First-principles data

compound; space group; method; result
Pd2CoSn; F-43m; DFT (r2SCAN); conventional cell volume (Z = 4) 248.2 Å³
GaBP₂; P3m1, #156; DFT (PBEsol); "conventional cell volume 62.45 Å³; number of atoms in the cell 4"
WC-type TaN; -; PET-OMAD-S (machine-learned potential); "conventional cell volume 21.26 Å³; number of formula units Z 1"
ZrLi₂Rb₂Se₄; C222, #21; PET-MAD-S 1.6+D3(BJ) (machine-learned potential); "conventional cell volume 522.7 Å³; number of atoms in the cell 18"
Sn₂CuZnP₃Sb; P1, #1; DFT (r2SCAN); conventional cell volume (8 atoms) 189.5 Å³
LiK₂Cs₃Sb₂; R-3m, #166; r2SCAN+D4; "conventional cell volume (hexagonal axes) 995.2 Å³; number of formula units Z 3; volume per atom 41.47 Å³"
Cu₂Ni₃W; P2₁/m, #11; DFT (r2SCAN); "conventional cell volume 830.2 Å³; number of atoms in the cell 72; volume per atom 11.53 Å³"
anti-CdI2-type Ti₂O; -; DFT (r2SCAN); "conventional cell volume (Z = 1) 36.50 Å³; volume per atom 12.17 Å³"